Calculated properties

Compound & Symmetry & Functional & Volume of the unit cell [Å³] & Number of atoms in the cell \\
\hline
AcPuO$_{5}$ (actinium plutonium oxide) & Immm & r2SCAN+U & 249.9 & 14 \\